Task: estimate the DFT-r2SCAN result for FeCo2CuN [P4/mmm].
Answer: ε2^inter(0.5 eV) 26, ε2^inter(0.75 eV) 31, ε2^inter(1 eV) 29, ε2^inter(1.25 eV) 23, ε2^inter(1.5 eV) 15 and ε2^inter(2 eV) 16

Q: What does DFT-HSE06 give for VRuCuZn [F-43m]?
A: The net spin moment is 0.47 Bohr magnetons per atom.

Q: What does DD-RSH-CAM give for Co_Ge in stannite Ag2CdGeSe4?
A: The acceptor level (-1/0) above Ev is 0.25 eV, the acceptor level (-1/0) below Ec is 0.93 eV, the double acceptor level (-2/-1) above Ev is 0.56 eV and the double acceptor level (-2/-1) below Ec is 0.62 eV.

Q: What does PET-OMat-S (machine-learned potential) give for AlGa4Sb3Se3 [Pmm2]?
A: The volume per atom is 29.6 Å³ per atom.

Q: What does r2SCAN with spin–orbit coupling give for LiCuF4 [C2/m]?
A: The SOC-induced valence-band spin splitting is 0.00 meV, the linear-in-k valence-band spin-splitting parameter is 0.00 eV Å, the conduction band spin-splitting energy is 0.00 meV and the spin-splitting coefficient αCB is 0.00 eV Å.

Q: What does DFT-r2SCAN give for Zr2Cu2Ga [Immm]?
A: The μ_0M_s is 0.16 T and the spin polarisation at the Fermi level is 23 %.

Q: What does DFT-r2SCAN give for K3CrPu2S6 [C2/m]?
A: The effective density of states in the valence band at 300 K is 6.3e+19 cm⁻³, the energy separation to the next valence band of the same spin is 0.03 eV and the energy distance to the opposite-spin VBM is 1.64 eV.

Task: estimate the r2SCAN+rVV10 result for MgCo2P2 [I4/mmm].
Answer: theoretical density 5.38 g/cm³, E_hull (compound itself excluded from the hull) 28 meV per atom, cohesion energy 4.36 eV per atom and D(EF) 0.33 per eV per atom